When Yb3InN2 (P6_3/mmc, hexagonal) is calculated with optPBE-vdW, the unit cell volume is 240.8 Å³, the number of atoms in the cell is 12 and the volume per atom is 20.07 Å³.
When LiCu3Bi8Te2 (R3m) is calculated with r²SCAN+rVV10, the unit cell volume (hexagonal axes, Z = 3) is 1221 Å³.
When SrCaF4 (P4/mmm) is calculated with GGA-PBEsol, the unit cell volume is 87.49 Å³, the number of formula units Z is 1 and the volume per atom is 14.58 Å³.
When CuAu-type InMg is calculated with HISS, the unit cell volume is 45.71 Å³, the number of formula units Z is 1 and the volume per atom is 22.86 Å³.
We ran r²SCAN+rVV10 on K2Sn2S5 (C2/c, monoclinic) and found that its unit cell volume is 939.6 Å³ and its number of atoms in the cell is 36.
When Co2HgCd (Fm-3m) is calculated with MACE-MPA-0 (machine-learned potential) (remark: not the ground state), the unit cell volume is 250.1 Å³ and the number of atoms in the cell is 16.
When NaLi3Sr2Te4 (Cm, monoclinic) is calculated with PET-MAD-S 1.6 (machine-learned potential), the unit cell volume is 603.6 Å³ and the number of atoms in the cell is 20.
When SnGe3Si2N8 (Pm, monoclinic) is calculated with PET-OMat-S (machine-learned potential), the unit cell volume is 175.8 Å³ and the number of atoms in the cell is 14.
When AgGeP (R3m) is calculated with LDA, the unit cell volume (hexagonal axes) is 163.4 Å³ and the number of formula units Z is 3.
When BaS3 (P-42_1m, tetragonal) is calculated with r²SCAN, the unit cell volume (8 atoms) is 201.5 Å³.
We ran r²SCAN on Mg2Cd3S2Te3 (I-4m2) and found that its unit cell volume (20 atoms) is 608.0 Å³.
We ran r²SCAN on Mn2Pt3S6 (R-3m) and found that its unit cell volume (hexagonal axes) is 720.7 Å³, its number of formula units Z is 3 and its volume per atom is 21.84 Å³.